First-principles data

| crystal | symmetry | theory | remark | result |
|---|---|---|---|---|
| CdGdAsO | P4/nmm, no. 129 | LC-ωPBE | another spin order may be lower | magnetic moment 7.0 μB/formula unit |
| Y3IrO | Cmcm | r²SCAN | - | net magnetic moment per formula unit 0.00 μB |
| MnRuIrMgC | Pmmm, no. 47 | OFR2 | not the ground state | net magnetic moment 3.38 μB per formula unit |
| H₃OCl | R3m, no. 160 | r²SCAN+D4 | - | net moment 0.00 μB per formula unit |
| ErSCl | Pmmn, no. 59 | HSE06+D3 | 4f moments left out | magnetic moment per formula unit 0.00 μB |
| Sr2MoOS3 | Pca21 | r²SCAN | - | magnetic moment per formula unit 0.00 μB |
| CrInZnSe₄ | Imma, no. 74 | r²SCAN | - | net moment per formula unit 0.00 μB |
| SnRbS₄ | P2₁/c, no. 14 | r²SCAN+rVV10 | - | total magnetic moment 0.00 μB per formula unit |
| RuRhBiO₆ | P4₂nm, no. 102 | r²SCAN | - | magnetic moment per formula unit 0.00 μB |
| Pt6Si2P | I4/mmm | r²SCAN | - | total spin moment 0.00 μB per formula unit |
| SnGaCuS₄ | Imma, no. 74 | r²SCAN+rVV10 | - | total spin moment 0.00 μB per formula unit |
| Al₂Co | P3̄m1, no. 164 | PBE | - | net magnetic moment 0.45 μB per formula unit |
| TiCoO₃ | R3̄, no. 148 | PBE+U | in its own antiferromagnetic order | net moment per formula unit 0.00 μB |
| TlHgGd | P6₃/mmc, no. 194 | PBE | another spin order may be lower | magnetic moment per formula unit 7.42 μB |
| CuTi₂C | P6₃/mmc, no. 194 | r²SCAN | the magnetic order is undecided | net moment 0.47 μB per formula unit |
| MoCs₂F₅ | P4/mmm, no. 123 | TPSS | not the ground state | magnetic moment 3.00 μB/formula unit |